Computed values

Li2PdF6 (P42/mnm) by r2SCAN => vibrational contribution to the free energy at 50 K 60 meV/atom, vibrational contribution to the free energy at 100 K 58 meV/atom, vibrational contribution to the free energy at 200 K 49 meV/atom, vibrational contribution to the free energy at 298 K 31 meV/atom, vibrational contribution to the free energy at 600 K -60 meV/atom, vibrational contribution to the free energy at 1000 K -236 meV/atom
SnTe2Se6 (C2/m) by r2SCAN+rVV10 => vibrational contribution to the free energy at 50 K 21 meV/atom, vibrational contribution to the free energy at 100 K 15 meV/atom, vibrational contribution to the free energy at 200 K -12 meV/atom, vibrational contribution to the free energy at 298 K -50 meV/atom, vibrational contribution to the free energy at 600 K -210 meV/atom, vibrational contribution to the free energy at 1000 K -483 meV/atom
ThMn2Ge2 (I4/mmm) by r2SCAN => vibrational contribution to the free energy at 50 K 30 meV/atom, vibrational contribution to the free energy at 100 K 26 meV/atom, vibrational contribution to the free energy at 200 K 6 meV/atom, vibrational contribution to the free energy at 298 K -24 meV/atom, vibrational contribution to the free energy at 600 K -160 meV/atom, vibrational contribution to the free energy at 1000 K -400 meV/atom
ZnNbF6 (P312) by r2SCAN => vibrational contribution to the free energy at 50 K 50 meV/atom, vibrational contribution to the free energy at 100 K 47 meV/atom, vibrational contribution to the free energy at 200 K 34 meV/atom, vibrational contribution to the free energy at 298 K 12 meV/atom, vibrational contribution to the free energy at 600 K -96 meV/atom, vibrational contribution to the free energy at 1000 K -295 meV/atom
ordered Mg0.8Cd0.2S (I-4m2) by r2SCAN => vibrational contribution to the free energy at 50 K 43 meV/atom, vibrational contribution to the free energy at 100 K 40 meV/atom, vibrational contribution to the free energy at 200 K 26 meV/atom, vibrational contribution to the free energy at 298 K 2 meV/atom, vibrational contribution to the free energy at 600 K -113 meV/atom, vibrational contribution to the free energy at 1000 K -322 meV/atom
YSiBO5 (P31) by r2SCAN => vibrational contribution to the free energy at 50 K 100 meV/atom, vibrational contribution to the free energy at 100 K 99 meV/atom, vibrational contribution to the free energy at 200 K 93 meV/atom, vibrational contribution to the free energy at 298 K 82 meV/atom, vibrational contribution to the free energy at 600 K 17 meV/atom, vibrational contribution to the free energy at 1000 K -118 meV/atom
MgTiTeO6 (P-31c) by r2SCAN => vibrational contribution to the free energy at 50 K 75 meV/atom, vibrational contribution to the free energy at 100 K 74 meV/atom, vibrational contribution to the free energy at 200 K 68 meV/atom, vibrational contribution to the free energy at 298 K 55 meV/atom, vibrational contribution to the free energy at 600 K -20 meV/atom, vibrational contribution to the free energy at 1000 K -173 meV/atom
CeRu4P12 (Im-3) by r2SCAN => vibrational contribution to the free energy at 50 K 54 meV/atom, vibrational contribution to the free energy at 100 K 53 meV/atom, vibrational contribution to the free energy at 200 K 44 meV/atom, vibrational contribution to the free energy at 298 K 27 meV/atom, vibrational contribution to the free energy at 600 K -66 meV/atom, vibrational contribution to the free energy at 1000 K -245 meV/atom
Sr2TaVO6 (I4/m) by r2SCAN+U => vibrational contribution to the free energy at 50 K 60 meV/atom, vibrational contribution to the free energy at 100 K 59 meV/atom, vibrational contribution to the free energy at 200 K 48 meV/atom, vibrational contribution to the free energy at 298 K 29 meV/atom, vibrational contribution to the free energy at 600 K -65 meV/atom, vibrational contribution to the free energy at 1000 K -246 meV/atom
Ga2TaSbO8 (Cmmm) by r2SCAN => vibrational contribution to the free energy at 50 K 72 meV/atom, vibrational contribution to the free energy at 100 K 71 meV/atom, vibrational contribution to the free energy at 200 K 63 meV/atom, vibrational contribution to the free energy at 298 K 49 meV/atom, vibrational contribution to the free energy at 600 K -30 meV/atom, vibrational contribution to the free energy at 1000 K -190 meV/atom
gold(II) fluoride (AuF2) (Cmce) by r2SCAN+rVV10 => vibrational contribution to the free energy at 50 K 37 meV/atom, vibrational contribution to the free energy at 100 K 33 meV/atom, vibrational contribution to the free energy at 200 K 13 meV/atom, vibrational contribution to the free energy at 298 K -16 meV/atom, vibrational contribution to the free energy at 600 K -147 meV/atom, vibrational contribution to the free energy at 1000 K -380 meV/atom
Sr2InF7 (P21/c) by r2SCAN => vibrational contribution to the free energy at 50 K 44 meV/atom, vibrational contribution to the free energy at 100 K 42 meV/atom, vibrational contribution to the free energy at 200 K 29 meV/atom, vibrational contribution to the free energy at 298 K 6 meV/atom, vibrational contribution to the free energy at 600 K -104 meV/atom, vibrational contribution to the free energy at 1000 K -309 meV/atom
SrBiSbO6 (P-31c) by r2SCAN => vibrational contribution to the free energy at 50 K 64 meV/atom, vibrational contribution to the free energy at 100 K 62 meV/atom, vibrational contribution to the free energy at 200 K 51 meV/atom, vibrational contribution to the free energy at 298 K 33 meV/atom, vibrational contribution to the free energy at 600 K -60 meV/atom, vibrational contribution to the free energy at 1000 K -238 meV/atom
LuV2O6 (P-1) by r2SCAN+U => vibrational contribution to the free energy at 50 K 72 meV/atom, vibrational contribution to the free energy at 100 K 71 meV/atom, vibrational contribution to the free energy at 200 K 63 meV/atom, vibrational contribution to the free energy at 298 K 47 meV/atom, vibrational contribution to the free energy at 600 K -34 meV/atom, vibrational contribution to the free energy at 1000 K -197 meV/atom
CaInF5 (C2/c) by r2SCAN => vibrational contribution to the free energy at 50 K 45 meV/atom, vibrational contribution to the free energy at 100 K 42 meV/atom, vibrational contribution to the free energy at 200 K 27 meV/atom, vibrational contribution to the free energy at 298 K 2 meV/atom, vibrational contribution to the free energy at 600 K -113 meV/atom, vibrational contribution to the free energy at 1000 K -324 meV/atom
SrAlIO6 (P-31c) by r2SCAN => vibrational contribution to the free energy at 50 K 77 meV/atom, vibrational contribution to the free energy at 100 K 76 meV/atom, vibrational contribution to the free energy at 200 K 68 meV/atom, vibrational contribution to the free energy at 298 K 54 meV/atom, vibrational contribution to the free energy at 600 K -23 meV/atom, vibrational contribution to the free energy at 1000 K -179 meV/atom